With GGA-PBEsol, we obtain for CoPtAgCu (Pmm2) a Poisson's ratio (Hill average) of 0.367, a longitudinal speed of sound in a polycrystal of 4.434 km/s, a transverse speed of sound in a polycrystal of 2.031 km/s and an elastic Debye temperature of 285.4 K. Calculations on As3 B4 Sb1 (P$\bar{4}$3m, #215) with LDA yield a Poisson's ratio (Hill average) of 0.162, a Vickers hardness (empirical estimate) of 17.97 GPa, a longitudinal speed of sound in a polycrystal of 7.213 km/s, a transverse speed of sound in a polycrystal of 4.580 km/s and an elastic Debye temperature of 618.4 K. With PET-OMAD-S (machine-learned potential), we obtain for PtSi2 (Fm-3m) a Poisson's ratio (Hill average) of 0.425, a longitudinal speed of sound in a polycrystal of 4.550 km/s, a transverse speed of sound in a polycrystal of 1.641 km/s and an elastic Debye temperature of 220.8 K. Calculations on Rb2FeRuO6 (R3m) with GGA-PBEsol yield a Poisson's ratio (Hill average) of 0.269, a longitudinal speed of sound in a polycrystal of 4.824 km/s, a transverse speed of sound in a polycrystal of 2.710 km/s and an elastic Debye temperature of 369.7 K. With GGA-PBEsol, we obtain for KBaBi (F-43m) a Poisson's ratio (Hill average) of 0.296, a longitudinal speed of sound in a polycrystal of 2.606 km/s, a transverse speed of sound in a polycrystal of 1.403 km/s and an elastic Debye temperature of 129.2 K.